Computed values

Calculations on a-Al2O3 with a crystalline Nb metal gate, with 7 O/nm² at the interface with r2SCAN with HSE06 band edges (remark: a learned potential made the glass; doubtful) yield a Schottky barrier height for holes of 3.904 eV. Calculations on KH3Cl4 in R-3c with DFT-r2SCAN yield a magnitude of e²qQ/h at the H site of 0.110 MHz and a highest zero-field quadrupole resonance frequency of the H nuclei of 0.083 MHz. Calculations on TlF3 in Pnma with DFT-r2SCAN yield an elastic modulus c44 of 29.1 GPa, an elastic modulus c55 of 79.3 GPa and an elastic modulus c66 of 29.3 GPa. With r2SCAN+U, we obtain for YWO4 in C2 an energy above hull (E_hull) of 46 meV/atom and a mass density of 7.63 g/cm3. Calculations on V3ZnO8 in Iba2 (at 600 K) with r2SCAN+U yield a κ_lat of 1.5 W/mK, an isotope-pure lattice thermal conductivity (LTC) of 1.5 W/mK, a lattice thermal conductivity at a crystallite size of 100 nm of 1.4 W/mK, a lattice component of thermal diffusivity of 0.49 mm²/s, a constant-volume heat capacity of 3.04 MJ/(m³ K) and a heat-capacity-weighted anharmonic linewidth-to-frequency ratio in percent of 6.0. With DFT-r2SCAN, we obtain for Mg8Ga3 in P-1 a mean Bader effective charge QB of Mg of 1.38 e and a mean Bader effective charge QB of Ga of -3.69 e. Calculations on In3AgSb2Se2 in P-4m2 with r2SCAN+rVV10 yield a thermal-conductivity-weighted median phonon mean free path at 300 K from r2SCAN BTE calculations of 12.8 nm and a proportion of heat-carrying phonon scattering due to four-phonon interactions in an r2SCAN BTE calculation at 300 K of 38.5 %. Calculations on alpha′-Ag3In in Pm-3m (+1% uniaxial strain along [111]) with HISS (remark: doubtful: the k-mesh, or the interpolation on it, may be too coarse) yield a frequency of the lowest Γ-point optical mode (negative values denote imaginary frequencies) of 93.01 cm^-1. With DFT-r2SCAN, we obtain for SnRhPd2 in I-4m2 a plasma frequency of 5.04 eV, an rms Fermi velocity ⟨v_F²⟩^(1/2) of 6.35 ×10⁵ m/s, a figure of merit ρ0λ of 13.0 ×10⁻¹⁶ Ω m², a lowest free-carrier plasma energy of 5.00 eV, a highest plasma frequency ωp in any direction of 5.07 eV and an electrical resistivity times electron mean free path (ρ·λ) for transport along the best axis of 12.8 ×10⁻¹⁶ Ω m². With r2SCAN+rVV10, we obtain for BiCa2Sr2SbO in I4mm (at 300 K) a κL along a in a single 100 nm grain of 2.9 W/mK, an intragrain lattice thermal conductivity along b for a grain size of 100 nm of 2.9 W/mK and a lattice thermal conductivity along the c axis within a single 100 nm grain of 0.80 W/mK. Calculations on InRbCsBr3 in Cmmm with r2SCAN + spin-orbit coupling yield a valence-band spin-splitting energy of 0.00 meV, a valence-band spin-splitting strength αv of 0.00 eV Å, a conduction-electron spin splitting of 0.00 meV and a conduction band spin splitting parameter αc of 0.00 eV Å. With SevenNet-0 (machine-learned potential), we obtain for ordered Zn0.5Cd0.5P2 in Pc a bulk elastic modulus of 48 GPa. With HSE06 + spin-orbit coupling, we obtain for electrons in SnBeCu2Te4 in I-4 a peak thermoelectric power factor per relaxation time at 300 K of 6.4 ×10¹⁰ W/(m K² s), a peak thermoelectric power factor per relaxation time at 600 K of 17 ×10¹⁰ W/(m K² s) and a peak thermoelectric power factor per relaxation time at 900 K of 31 ×10¹⁰ W/(m K² s). With DFT-r2SCAN, we obtain for AgSeO4 in Pnma a mean Ag spin moment together with the spin it induces in its surroundings of 0.60 μ_B. With DFT-r2SCAN, we obtain for o-SiP a Kurtz–Perry effective second-harmonic generation coefficient dKP of 3.12 pm/V, a maximum SHG coefficient d for parallel pump and harmonic polarizations of 3.96 pm/V and a Miller's delta of 0.008 pm/V. Calculations on tetragonal CdZnTe2(100) [zincblende (110)] grown on cubic ZnSe(110) with r2SCAN+rVV10 yield an interfacial work of separation of 0.17 J m⁻², a shortest distance across the interface of 2.73 Å and an interfacial dipole of -0.21 eV. With DFT-r2SCAN, we obtain for TeO2 in Fdd2 an elastic modulus c44 of 5.1 GPa, an elastic modulus c55 of 11.9 GPa and an elastic modulus c66 of 108 GPa. With DFT-r2SCAN, we obtain for Y5Gd3O12 in P1 (remark: without LO-TO splitting) a highest optical phonon frequency at Γ of 583 cm^-1. Calculations on the (10-2) surface of K2NdP2S7 in P21/c (ending in K over S, from the bulk band edges) with DFT-HSE06 (remark: 4f levels left out) yield an E_vac − E_VBM of 5.68 eV. Calculations on a neutral Ir vacancy in Sc4Ir2Pt in R-3m (28-atom cell) with MS2 yield a density of states within about 0.4 eV of the Fermi energy of 0.536 states/eV per atom. With r2SCAN+rVV10, we obtain for C18H16N2 in P-1 a hole effective mass along the a axis of 1.6 m0. With DFT-r2SCAN, we obtain for NdP3O9·3H2O in P-6 an elastic modulus c11 of 68.5 GPa, an elastic modulus c12 of 8.0 GPa, an elastic modulus c13 of 41.6 GPa, an elastic modulus c33 of 151 GPa and an elastic modulus c44 of 6.3 GPa. With a hydrogen-like model (on r2SCAN+rVV10's band mass), we obtain for Li_Sn in SnO in Pmn21 (remark: a hydrogen-like estimate) an acceptor ionization energy of 0.07 eV and a depth of the defect's deepest level from the nearer band edge of 0.07 eV. With DFT-r2SCAN, we obtain for Sr5YZn6 in Cmmm an elastic modulus c11 of 64.3 GPa, an elastic modulus c12 of 13.7 GPa, an elastic modulus c13 of 20.6 GPa, an elastic modulus c22 of 59.8 GPa, an elastic modulus c23 of 19.2 GPa and an elastic modulus c33 of 59.3 GPa.